Simulation summary

Calculations on Na2SrMg(PO4)2 (space group P21/c) with HSE06 yield a calculated smallest valence-to-conduction band separation at the same k-point of 7.11 eV and a calculated electronic band gap Eg with SOC included of 7.11 eV.

With HSE06, we obtain for MgHfPd2Sb2 (space group I-42d) a calculated smallest valence-to-conduction band separation at the same k-point of 0.52 eV, a calculated electronic band gap Eg with SOC included of 0.45 eV and a calculated minimum direct band gap with spin-orbit coupling of 0.52 eV.